Simulation summary

Cs3O (space group P63/mcm) by r2SCAN+rVV10 => electrons per atom (filled shells, Cs 5p) 5.9, band centre from the Fermi level (filled shells, Cs 5p) -10.19 eV, electrons per atom (filled shells, O 2p) 5.4, band centre from the Fermi level (filled shells, O 2p) -1.83 eV
Np2SnCl8 (space group C2/m) by r2SCAN+rVV10 => electrons per atom (filled shells, Cl 3p) 5.4, band centre from the valence band top (filled shells, Cl 3p) -3.77 eV
Nb6Mo2Ga (space group P-3m1) by DFT-r2SCAN => electrons per atom (filled shells, Ga 4p) 2.3, band centre from the Fermi level (filled shells, Ga 4p) -2.93 eV
NaTl3Ce2Se6 (space group C2/m) by r2SCAN+rVV10 => electrons per atom (filled shells, Tl 6s) 1.9, band centre from the valence band top (filled shells, Tl 6s) -4.21 eV, electrons per atom (filled shells, Tl 6p) 1.0, electrons per atom (filled shells, Ce 5d) 2.1, electrons per atom (filled shells, Ce 4f) 1.0, band centre from the valence band top (filled shells, Ce 4f) -0.94 eV
C6H8ClN3O2 (space group P21/c) by r2SCAN+rVV10 => electrons per atom (filled shells, N 2p) 2.9, band centre from the valence band top (filled shells, N 2p) -5.27 eV, electrons per atom (filled shells, Cl 3p) 5.2, band centre from the valence band top (filled shells, Cl 3p) -2.48 eV
Ni12Al3Ge (space group P4/mmm) by DFT-r2SCAN => electrons per atom (filled shells, Ge 4p) 3.0, band centre from the Fermi level (filled shells, Ge 4p) -4.99 eV
La3CuZn3 (space group Imm2) by DFT-r2SCAN => electrons per atom (filled shells, La 5d) 2.6, band centre from the Fermi level (filled shells, La 5d) -1.59 eV, electrons per atom (filled shells, La 4f) 0.2, band centre from the Fermi level (filled shells, La 4f) -1.12 eV, electrons per atom (filled shells, Cu 3d) 9.7, band centre from the Fermi level (filled shells, Cu 3d) -3.17 eV
Bi4V2O11 (space group P1) by DFT-r2SCAN => electrons per atom (filled shells, Bi 6s) 1.7, band centre from the valence band top (filled shells, Bi 6s) -7.86 eV, electrons per atom (filled shells, Bi 6p) 1.3, band centre from the valence band top (filled shells, Bi 6p) -3.34 eV, electrons per atom (filled shells, V 3d) 3.0, band centre from the valence band top (filled shells, V 3d) -3.36 eV